Computed values

## BaNiZn2 (R-3m)
PBEsol results
frequency of the lowest Γ-point optical mode (negative values denote imaginary frequencies): 51.30 1/cm
phonon contribution to the basal-plane electrical resistivity at room temperature: 26.56 uOhm cm
phonon-limited electrical resistivity ρc at room temperature: 101.8 uOhm cm
λe-ph: 0.655
300 K electron mean free path: 4.128 nm

## GaNiZn (P63/mmc)
r2SCAN results
B0: 142 GPa

## lithium metathiogermanate (Li2GeS3) (Cmc21)
r2SCAN results
average electron effective mass: 0.83 m₀

## F2FeS6 (P-1), (001) surface plane, terminated by F over Fe and, on the other side, terminated by S over S and S
r2SCAN+rVV10 results
mean specific surface energy: 0.27 J/m²
tensile surface stress averaged over both faces and all in-plane directions: -0.2 N/m

## Cl8Sn2TlV (P-1)
r2SCAN+U+rVV10 results
calculated band gap Eg: 1.28 eV

## InGa2P2As (Cm)
PBEsol results
formation energy per atom: -0.31 eV atom⁻¹

## alpha-quartz germanium dioxide (P3121), Ga substitutional on Ge
r2SCAN with HSE06 band edges results
number of unpaired electrons in the +3 charge state: 2
number of unpaired electrons in the 0 charge state: 1
number of unpaired electrons in the -1 charge state: 0.00

## Nb3O8W (Pm-3m), +1.6% [111] uniaxial strain
PBEsol results
frequency of the lowest Γ-point optical mode (negative values denote imaginary frequencies): -191.2 1/cm

## C2GaSV4 (P-6m2)
r2SCAN results
unscreened free-electron (Drude) plasma energy: 3.74 eV
lowest bare plasma energy over all polarisations: 1.78 eV
first (lowest) plasmon energy: 22.19 eV
fraction of incident sunlight absorbed by an opaque specimen: 43 %
T_vis of a 10 nm film: 23 %
width of the hyperbolic region: 0.05 eV

## RuTa3 (Fm-3m)
r2SCAN results
B0: 239 GPa

## BiLaO4 (C2/c)
PBEsol results
B0: 119 GPa

## InGa2Al4N7 (R3m), neutral Al vacancy (site 4 of 4), 42-atom cell
r2SCAN+D3(BJ)-ATM results
remark: doubtful: the moment doesn't fit the electron count, so bands are partly filled on this k-mesh
net spin magnetic moment per cell: 2.75 μB
largest local magnetic moment (spin contribution): 0.650 μB

## CoS (P4/nmm)
r2SCAN+rVV10 results
magnitude of e²qQ/h at the S site: 4.11 MHz
highest pure quadrupole resonance frequency of sulfur: 2.06 MHz

## C49 hafnium disilicide (Cmcm)
r2SCAN results
volume-normalised absorption cross-section of a small spherical particle in water over 400–700 nm: 9.8 μm²/μm³
volume-normalised absorption cross-section of a small spherical particle in water over 700–1350 nm: 4.2 μm²/μm³

## Ag5F12Tl2 (P-1)
r2SCAN results
average electron effective mass: 0.60 m₀

## PdPtRhTa (I-4m2)
r2SCAN results
reflectivity (450 nm): 52 %
reflectivity (550 nm): 52 %
reflectivity (633 nm): 51 %
reflectivity (650 nm): 52 %